Calculated properties

At the r2SCAN level, monoclinic MnFeSi in Cm shows a volume of the unit cell (12 atoms) of 126.1 Å³.
According to HSE06+D3, rhombohedral Na2Li2BaBi2 in R-3m has a unit-cell volume (hexagonal axes, 21 atoms) of 568.7 Å³.
According to HSE06, monoclinic Cu2AlGaI8 in C2 has a cell volume (24 atoms) of 968.2 Å³ and a volume per atom of 40.34 Å³.
According to HSE06, Cs2GeF6 in P-3m1 has a conventional cell volume of 171.8 Å³ and a number of atoms in the cell of 9.
At the r²SCAN+rVV10 level, tetragonal Ga4SnTe9 in P4 shows a cell volume V (Z = 1) of 442.1 Å³ and a volume per atom of 31.58 Å³.
According to optB88-vdW, monoclinic Ge4S5TeSe2 in Cm has a cell volume V of 537.1 Å³ and a number of atoms in the cell of 24.
According to r²SCAN+D4, orthorhombic La2CuSbS5 in Ima2 has a cell volume of 768.5 Å³, a number of formula units Z of 4 and a volume per atom of 21.35 Å³.
At the PBEsol level, tetragonal ordered Hf0.75Ti0.25N in I4/mmm shows a unit-cell volume (16 atoms) of 175.4 Å³.